Computed values

crystal	symmetry	method	result
double perovskite LiLa2MoO6	-	r2SCAN+U	cell volume V 252.4 Å³; number of atoms in the cell 20
ZrTi2ZnIn2	I4/mmm	r2SCAN+SOC	cell volume V (Z = 4) 449.2 Å³; volume per atom 18.72 Å³
LaAgZn	P-6m2	GGA-PBE	cell volume V (3 atoms) 71.77 Å³
Sc4AlGeN2	P-6m2	r2SCAN meta-GGA	cell volume V (Z = 1) 125.8 Å³
LuGaAl2O6	P4/mmm	GGA-PBEsol	cell volume V (10 atoms) 97.10 Å³
SiSnGe2O8	Imm2	PET-MAD-S 1.6 (machine-learned potential)	cell volume V 230.9 Å³; number of formula units Z 2; volume per atom 9.621 Å³
Pt4S2Se3Te3	Cm	rVV10	cell volume V 547.7 Å³; number of atoms in the cell 24
Ta2VC3	P-3m1	r2SCAN meta-GGA	cell volume V (Z = 1) 62.94 Å³
Cs4CuAu2Ag	Pmm2	HSE06 hybrid DFT	cell volume V (Z = 1) 347.3 Å³; volume per atom 43.41 Å³
CeNpSbN2	I4mm	r2SCAN meta-GGA	cell volume V 200.2 Å³; number of formula units Z 2; volume per atom 20.02 Å³
WTiSiC3	P3m1	PET-OMat-S (machine-learned potential)	cell volume V (6 atoms) 73.58 Å³
HgBe3O4	P-62c	r2SCAN+rVV10	cell volume V (16 atoms) 156.6 Å³
zinc gallate spinel	-	HSE06 hybrid DFT	cell volume V (56 atoms) 579.0 Å³; volume per atom 10.34 Å³
YIn2GaN4	P-42m	optB86b-vdW	cell volume V (8 atoms) 121.4 Å³
Pt3Bi2	P-6m2	r2SCAN+rVV10	cell volume V (Z = 1) 105.6 Å³
Zr2Pd2InP	I-42d	GGA-PBEsol	cell volume V 464.5 Å³; number of atoms in the cell 24; volume per atom 19.35 Å³
Li2LaScTe4	P2/m	AM05	cell volume V (Z = 1) 224.0 Å³; volume per atom 28.00 Å³
omega-phase titanium	-	GGA-PBE	cell volume V 51.32 Å³; number of atoms in the cell 3
ScAlN2	Cm	r2SCAN meta-GGA	cell volume V (24 atoms) 290.7 Å³
rock-salt YBi	Fm-3m	AM05	cell volume V (Z = 4) 243.8 Å³; volume per atom 30.48 Å³
Sr2La2Cu3FeO10	Pbam	r2SCAN+U	cell volume V 451.8 Å³; number of atoms in the cell 36; volume per atom 12.55 Å³
BaFeAtO6	P312	r2SCAN+U	cell volume V 144.2 Å³; number of formula units Z 1; volume per atom 16.02 Å³
alpha-lithium oxide	-	r2SCAN+rVV10	cell volume V (12 atoms) 95.64 Å³
LiBaSrBiSe	P4/nmm	r2SCAN meta-GGA	cell volume V 324.1 Å³; number of formula units Z 2